DFT results

[r2SCAN with HSE06 band edges] sillimanite (Al2SiO5), Al self-interstitial, at the defect's most favorable μ limit (remark: further charges may be stable): formation energy with Fermi level at valence band top (charge +3) = -6.92 eV, formation energy with Fermi level at valence band top (charge +2) = -2.41 eV, formation energy with Fermi level at valence band top (charge +1) = 2.45 eV, formation energy with Fermi level at valence band top (charge 0) = 7.64 eV
[r2SCAN with HSE06 band edges] SrLaInO4 (Pca21), N on O's site, site 4a at 0.03 0.95 0.69, in the growth that favours it most (remark: further charges may be stable): formation energy with Fermi level at valence band top (charge +3) = 0.08 eV, formation energy with Fermi level at valence band top (charge +1) = 2.02 eV, formation energy with Fermi level at valence band top (charge 0) = 2.91 eV, formation energy with Fermi level at valence band top (charge -1) = 4.71 eV
[r2SCAN with HSE06 band edges] La2Zr2O7 (Fd-3m), O vacancy, site 48f at 0.42 0.12 0.12, in the growth that favours it most (remark: further charges may be stable): formation energy with Fermi level at valence band top (charge +2) = -7.23 eV, formation energy with Fermi level at valence band top (charge +1) = -3.54 eV, formation energy with Fermi level at valence band top (charge 0) = 0.74 eV, formation energy with Fermi level at valence band top (charge -1) = 5.27 eV
[r2SCAN+rVV10 with HSE06 band edges] AsSF (P21/m), interstitial S, in the growth that favours it most (remark: further charges may be stable): formation energy with Fermi level at valence band top (charge 0) = 0.82 eV